Computed values

Q: What does r2SCAN+rVV10 give for U2LaCs3Se9 (P-3m1)?
A: The average Bader volume per Cs atom is 38.0 Å^3, the average Bader volume per La atom is 21.8 Å^3, the average Bader volume per U atom is 18.8 Å^3 and the average Bader volume per Se atom is 36.9 Å^3.